{"compound": "cubic Li₂PdAu", "space_group": "No. 225", "method": "PET-OMat-S (machine-learned potential)", "unit-cell volume [Å³]": 225.0, "number of atoms in the cell": 16, "volume per atom [Å³]": 14.06}